First-principles data

PET-OMat-S+D3(BJ) (machine-learned potential) gives GeBiTe3 (R-3) (+1.5% uniaxial strain along [1-100]) a frequency of the lowest Γ-point optical mode (negative values denote imaginary frequencies) of 27.70 cm^-1.